First-principles data

r2SCAN gives the Sc-Ir-Ag compound Sc4Ir3Ag [P4/mmm, tetragonal] a permittivity at 633 nm (ε1) of -7.8 and a permittivity at 633 nm (ε2) of 13.